SiS₂ [P4₂/mcm], wavelength: 248, thickness: 2000, diameter: 50, bias: 3, gap: HSE06, bands: semilocal by HSE06, without spin-orbit coupling => calculated band gap in the photodiode 4.21 eV
zinc-blende ZnTe by HSE06, with r2SCAN's spin-orbit correction => calculated band gap in the photodiode 2.05 eV
KPd2O3 [R-3m] by HSE06, with r2SCAN's spin-orbit correction => calculated band gap in the photodiode 1.72 eV
perovskite SrHfS3 [Pnma], wavelength: 355, thickness: 2000, diameter: 80, bias: 5, gap: HSE06, bands: semilocal by HSE06, with r2SCAN's spin-orbit correction => calculated band gap in the photodiode 2.21 eV